Computed values

ZnIr₄Zr in No. 123
functional: r²SCAN
unit-cell volume: 178.6 Å³
number of formula units Z: 2
volume per atom: 14.88 Å³

BC8 Ge
functional: Tersoff (force field)
unit-cell volume (16 atoms): 335.7 Å³

Al₂MgS₄ in No. 166
functional: PET-OMat-S+D3(BJ) (machine-learned potential)
unit-cell volume (hexagonal axes): 424.9 Å³
number of formula units Z: 3
volume per atom: 20.23 Å³

NaCl-type SrSe
functional: rev-vdW-DF2
unit-cell volume: 245.9 Å³
number of atoms in the cell: 8

thortveitite-type In₂Si₂O₇
functional: HSE
unit-cell volume (Z = 2): 263.6 Å³

Zn₂CdSb₂ in No. 164
functional: SevenNet-0 (machine-learned potential)
unit-cell volume (Z = 1): 124.7 Å³
volume per atom: 24.94 Å³

TaMoN2 in P63/mmc
functional: GGA-PBE
unit-cell volume: 84.35 Å³
number of formula units Z: 2

face-centered cubic Li
functional: MEAM (force field)
unit-cell volume: 85.02 Å³
number of atoms in the cell: 4